Simulation summary

Q: What does DFT-r2SCAN give for trigonal SrZrAs₂O₈ (space group #164)?
A: The mean atoms-in-molecules (AIM) charge on Sr is 1.71 e, the mean atoms-in-molecules (AIM) charge on Zr is 2.79 e, the mean atoms-in-molecules (AIM) charge on As is 2.89 e and the mean atoms-in-molecules (AIM) charge on O is -1.28 e.